DFT results

With r²SCAN+U+rVV10, we obtain for beta-MgMoO$_4$ (no spin) an E$_f$ of -2.4 eV atom⁻¹. Experiment gives MgMoO4 (C2/m) a formation enthalpy of -329.9 kcal/mol, or -2.384 eV/atom (298 K). With optB88-vdW, we obtain for CrFeIr2 in P2/m (remark: doubtful: it includes the strain energy of another functional's geometry) an E$_f$ of -0.2 eV atom⁻¹. Calculations on In5Al3PSb7 in Pmm2 with GGA-PBEsol yield an E$_f$ of -0.1 eV atom⁻¹. With r²SCAN+rVV10, we obtain for orthorhombic IrO$_7$Ru$_2$ in No. 52 an E$_f$ of -1.0 eV atom⁻¹. Calculations on rhombohedral ordered Hg$_{0.5}$Zn$_{0.5}$O in No. 166 with r2SCAN meta-GGA yield an E$_f$ of -1.0 eV atom⁻¹. With r2SCAN meta-GGA, we obtain for tetragonal Ga$_2$Nb$_3$ in No. 127 an E$_f$ of -0.4 eV atom⁻¹. Calculations on tetragonal CuNi$_2$Si in No. 123 with r²SCAN-L (remark: doubtful: it includes the strain energy of another functional's geometry) yield an E$_f$ of -0.3 eV atom⁻¹. With r²SCAN+D4, we obtain for GaAlTe2Se in Cmc21 (remark: doubtful: it includes the strain energy of another functional's geometry) an E$_f$ of -0.5 eV atom⁻¹. With r2SCAN meta-GGA, we obtain for orthorhombic AlZn$_5$Zr$_6$ in No. 71 an E$_f$ of -0.3 eV atom⁻¹. With r2SCAN meta-GGA, we obtain for monoclinic ordered CuBSe$_{1.5}$S$_{0.5}$ in No. 5 an E$_f$ of -0.2 eV atom⁻¹. With r2SCAN meta-GGA, we obtain for tetragonal CaPRh in No. 131 an E$_f$ of -0.6 eV atom⁻¹. With r²SCAN+rVV10, we obtain for monoclinic CeNa$_2$Np$_2$S$_6$ in No. 12 an E$_f$ of -1.9 eV atom⁻¹. With r²SCAN+rVV10, we obtain for MoSbAs in Cmc21 an E$_f$ of 0.0 eV atom⁻¹. With r2SCAN meta-GGA, we obtain for tetragonal Pt$_4$Sn$_3$Sr$_2$Zr in No. 115 an E$_f$ of -0.9 eV atom⁻¹. With r2SCAN meta-GGA, we obtain for Nb4Mn3Fe in Pmmm an E$_f$ of 0.0 eV atom⁻¹. Calculations on HfNiZn in P-62m with r2SCAN meta-GGA yield an E$_f$ of -0.4 eV atom⁻¹.